Calculated properties

Compound	Space group	Case	Method	Result
half-Heusler SnNiHf	No. 216	at 600 kelvin	r2SCAN	frequency below which heat is carried (50%) 69 cm-1; frequency below which heat is carried (90%) 149 cm-1
orthorhombic MgBa4Si2N6	No. 70	(011) facet, top layer Ba, then Ba and N, from the bulk band edges	r2SCAN	surface ionization energy 1.86 eV